Compound, Functional, Energy difference ΔE with respect to the starting configuration [eV]
"Si: silicon with 1 N and 1 H added, and 3 Si removed, in charge state −2, structure 47e466", PBEsol, -1.62
"HfO2: polar orthorhombic HfO2 with 1 O, 1 Zr and 1 H added, and 1 Hf removed, in charge state −2, structure 6d1573", PBEsol, -0.01